DFT results

Q: What does DFT (r2SCAN) give for the (11-2) surface of SrZn2Sn2 (P21/m) (ending in ZnSn over Zn)?
A: The outward relaxation of surface Sn atoms relative to the slab center is 0.25 Å and the outward relaxation of surface Zn atoms relative to the slab center is -0.26 Å.

Q: What does DFT (r2SCAN) give for the (21-30) surface of Mg3MnH7 (P63/mmc) (ending in half a plane of H over 2 H (out of Mg2H3), Mg2H (out of Mg2H3), half a plane of H and Mg2Mn2)?
A: The outward relaxation of surface H atoms relative to the slab center is 0.00 Å.

Q: What does DFT (r2SCAN) give for the (010) surface plane of GeO2 (germanium(IV) oxide) (Pna2_1) (terminated by O over Ge, O and O)?
A: The outward relaxation of surface O atoms relative to the slab center is 0.49 Å.

Task: estimate the DFT (r2SCAN) result for the (10-14) surface of Hf2CN (R-3m) (ending in Hf2CN over Hf2CN).
Answer: outward relaxation of surface Hf atoms relative to the slab center -0.11 Å, outward relaxation of surface C atoms relative to the slab center 0.02 Å and outward relaxation of surface N atoms relative to the slab center -0.01 Å

Q: What does r2SCAN+rVV10 give for the (11-20) surface plane of CdInSSb (R3m) (terminated by CdInSSb over CdInSSb)?
A: The outward relaxation of surface Cd atoms relative to the slab center is -0.73 Å, the outward relaxation of surface In atoms relative to the slab center is -0.41 Å, the outward relaxation of surface Sb atoms relative to the slab center is 0.54 Å and the outward relaxation of surface S atoms relative to the slab center is -0.32 Å.

Task: estimate the DFT (r2SCAN) result for the (110) surface plane of Ir3Mg3Si8 (F-43m) (terminated by MgSi2 over 2 Ir and 4 Si).
Answer: outward relaxation of surface Si atoms relative to the slab center -0.03 Å and outward relaxation of surface Mg atoms relative to the slab center -0.11 Å

Q: What does r2SCAN+rVV10 give for the (100) surface of PbSnS3 (Pnma) (ending in Pb over S (out of SnS), S, Sn (out of SnS), S, Pb and S)?
A: The outward relaxation of surface Pb atoms relative to the slab center is -0.14 Å.

Task: estimate the DFT (r2SCAN) result for the (011) surface of TaNb4C5 (Immm) (ending in half a plane of C over Nb, C, Nb, C and Ta).
Answer: outward relaxation of surface C atoms relative to the slab center -0.08 Å

Q: What does DFT (r2SCAN) give for the (10-1) surface plane of AsNSr2Zn (P2_1/m) (terminated by As over Sr)?
A: The outward relaxation of surface As atoms relative to the slab center is -0.30 Å.

Q: What does DFT (r2SCAN) give for the (110) surface plane of Al18Mg3Mn2 (Fd-3m) (terminated by half a plane of MgMn over 2 Al)?
A: The outward relaxation of surface Mg atoms relative to the slab center is -0.16 Å and the outward relaxation of surface Mn atoms relative to the slab center is -0.07 Å.

Q: What does DFT (r2SCAN) give for the (021) surface of YTi2O5 (Pmmn) (ending in O (out of TiO) over O, Ti (out of TiO) and O)?
A: The outward relaxation of surface O atoms relative to the slab center is -0.19 Å.

Task: estimate the DFT (r2SCAN) result for the (112) surface plane of AsBaFMn (P4/nmm) (terminated by BaAs over Mn2F2).
Answer: outward relaxation of surface Ba atoms relative to the slab center -0.15 Å and outward relaxation of surface As atoms relative to the slab center -0.11 Å

Task: estimate the DFT (r2SCAN) result for the (001) surface plane of LaO9V3 (P2_1/m) (terminated by 2 O over VO).
Answer: outward relaxation of surface O atoms relative to the slab center -0.03 Å

Task: estimate the DFT (r2SCAN) result for the (100) surface plane of Cu4Ge4Sc3 (Immm) (terminated by Cu4Ge4Sc3 over Cu4Ge4Sc3).
Answer: outward relaxation of surface Sc atoms relative to the slab center -0.13 Å and outward relaxation of surface Cu atoms relative to the slab center -0.12 Å

Q: What does DFT (r2SCAN) give for the (001) surface of HoFe2Ge2 (I4/mmm) (ending in half a plane of Ho over Ge)?
A: The outward relaxation of surface Ho atoms relative to the slab center is -0.38 Å.

Q: What does DFT (r2SCAN) give for the (001) surface plane of Ba3LiO9Ru2 (Cmcm) (terminated by half a plane of Li over BaO3)?
A: The outward relaxation of surface Li atoms relative to the slab center is -0.54 Å.

Task: estimate the DFT (r2SCAN) result for the (110) surface of SmAu2In (Fm-3m) (ending in SmAu2In over SmAu2In).
Answer: outward relaxation of surface Sm atoms relative to the slab center 0.00 Å, outward relaxation of surface Au atoms relative to the slab center -0.01 Å and outward relaxation of surface In atoms relative to the slab center 0.01 Å

Q: What does DFT (r2SCAN) give for the (010) surface plane of AgIn2La (Cmcm) (terminated by Ag over 2 In)?
A: The outward relaxation of surface Ag atoms relative to the slab center is -0.38 Å.

Task: estimate the DFT (r2SCAN) result for the (100) surface of Y3Co2Ge4 (C2/m) (ending in half a plane of Y over Ge).
Answer: outward relaxation of surface Y atoms relative to the slab center -0.31 Å

Task: estimate the DFT (r2SCAN) result for the (0001) surface plane of AlRu3Sc4 (R-3m) (terminated by half a plane of Al over Sc).
Answer: outward relaxation of surface Al atoms relative to the slab center -0.34 Å

Q: What does DFT (r2SCAN) give for the (001) surface plane of B24Ba3La (P4/mmm) (terminated by half a plane of Ba over B, 4 B, B, Ba, B, 4 B, B and La)?
A: The outward relaxation of surface Ba atoms relative to the slab center is -0.01 Å.

Task: estimate the r2SCAN+rVV10 result for the (001) surface of Ag(NH3)Br (P21/m) (ending in H over 2 H).
Answer: outward relaxation of surface H atoms relative to the slab center 0.00 Å

Q: What does r2SCAN+rVV10 give for the (10-11) surface plane of Sb3Y5 (P6_3/mcm) (terminated by half a plane of Y over Sb)?
A: The outward relaxation of surface Y atoms relative to the slab center is -0.34 Å.

Q: What does DFT (r2SCAN) give for the (001) surface plane of hocartite (Ag2FeS4Sn) (terminated by half a plane of Ag over 2 S, pattern: 1 of 2 that end so)?
A: The outward relaxation of surface Ag atoms relative to the slab center is -1.18 Å.

Q: What does DFT (r2SCAN) give for the (102) surface of Zn2OSe (I-42d) (ending in Zn over Zn2O2Se2)?
A: The outward relaxation of surface Zn atoms relative to the slab center is -0.43 Å.

Task: estimate the DFT (r2SCAN) result for the (11-21) surface plane of CuErSn (P6_3/mmc) (terminated by half a plane of Er over CuSn).
Answer: outward relaxation of surface Er atoms relative to the slab center -0.27 Å

Task: estimate the DFT (r2SCAN) result for the (011) surface plane of orthorhombic platinum monogermanide (terminated by Ge over Pt).
Answer: outward relaxation of surface Ge atoms relative to the slab center -0.03 Å

Q: What does DFT (r2SCAN) give for the (100) surface of SrAg2Al5 (Immm) (ending in SrAg2Al5 over SrAg2Al5)?
A: The outward relaxation of surface Sr atoms relative to the slab center is 0.10 Å, the outward relaxation of surface Ag atoms relative to the slab center is 0.07 Å and the outward relaxation of surface Al atoms relative to the slab center is 0.01 Å.

Q: What does DFT (r2SCAN) give for the (001) surface plane of BaNi2P2 (I4/mmm) (terminated by half a plane of Ba over P)?
A: The outward relaxation of surface Ba atoms relative to the slab center is -0.35 Å.

Q: What does r2SCAN+U give for the (011) surface plane of LaMnO6Te (C2/c) (terminated by 2 O over 2 O and MnTe)?
A: The outward relaxation of surface O atoms relative to the slab center is -0.05 Å.

Task: estimate the DFT (r2SCAN) result for the (101) surface plane of LaMnN2 (Pmmn) (terminated by La over MnN) (remark: The ionisation energy lies outside the usual range, so it may be wrong).
Answer: outward relaxation of surface La atoms relative to the slab center -0.09 Å

Q: What does DFT (r2SCAN) give for the (11-20) surface plane of CoFe7 (R-3m) (terminated by CoFe7 over CoFe7)?
A: The outward relaxation of surface Fe atoms relative to the slab center is -0.01 Å and the outward relaxation of surface Co atoms relative to the slab center is -0.11 Å.